InGa2P2Sb in Imm2, ε_[010] = -2.25%, uniaxial / PET-OMAD-S (machine-learned potential) / min. optical phonon freq. at Γ (imag. as negative): 49.61 cm^-1
mercury indium selenide (HgIn2Se4) in I-4, electrons / HSE06+SOC / thermopower at 600 K for a doping level of 1e+18 cm⁻³: -329 uV/K / thermopower at 600 K for a doping level of 1e+19 cm⁻³: -151 uV/K / thermopower at 600 K for a doping level of 1e+20 cm⁻³: -47 uV/K
La2CeP3 in P-3m1 / r2SCAN+rVV10 / volume per atom: 26.9 Å³/atom
Ba2PmSbO6 in Fm-3m / DFT (r2SCAN) (remark: 4f levels left out) / energy above the ground-state hull: 0.0 meV per atom / volumetric mass density: 6.73 g/cm3 / formation energy per atom including spin-orbit coupling: -2.869 eV per atom
Ag3Au4Al2 in C2/m / DFT (r2SCAN) / Ag 4d projected DOS at the Fermi level (states/eV per Ag atom): 0.038 / Au 5d projected DOS at the Fermi level (states/eV per Au atom): 0.063 / Al 3p projected DOS at the Fermi level (states/eV per Al atom): 0.33
Pt2Al3 in P-3m1, Pt 4f7/2 core level / hybrid DFT (HSE06) / binding energy relative to the Fermi level: 71.46 eV
Li5AgSe4 in C2/m / PBEsol+D3 / DOS within ~0.2 eV of EF: 0.155 states/eV per atom
Hf2Ni3Cu4 in C2/m / DFT-LDA / DOS within ~0.4 eV of EF: 0.532 states/eV per atom
C6H16Cl2N2 in P21/c / r2SCAN+rVV10 shifted to the HSE06 gap / index of refraction along b at a wavelength of 589 nm: 1.61 / refractive index at 589 nm for light polarized nearly perpendicular to the ab plane: 1.61 / real part of the refractive index at 589 nm with the electric field 5° off the a axis: 1.62
calcium ferrite-type strontium indate / DFT (r2SCAN) / slope of Eg versus pressure: 41.2 meV/GPa / calculated volume deformation potential of the band gap aV: -6.01 eV / calculated logarithmic volume derivative of the minimum direct bandgap: -5.52 eV / bulk modulus B: 146 GPa
BaCa3S4 in Cmmm, +4.5% [001]/[100] shear strain / DFT (PBEsol) / min. optical phonon freq. at Γ (imag. as negative): 82.91 cm^-1 / average ε∞: 5.228 / n_avg (long-wavelength limit, mean over directions): 2.287
HfPdAl2 in P4/mmm / rev-vdW-DF2 / min. optical phonon freq. at Γ (imag. as negative): 107.6 cm^-1